With r2SCAN with spin–orbit coupling, we obtain for CB electrons in cubic In7GaP8 (space group F-43m) a Seebeck coefficient S at T = 900 K and doping concentration 1e+18 cm⁻³ of -350 μV K⁻¹, a Seebeck coefficient S at T = 900 K and doping concentration 1e+19 cm⁻³ of -173 μV K⁻¹ and a Seebeck coefficient S at T = 900 K and doping concentration 1e+20 cm⁻³ of -82 μV K⁻¹.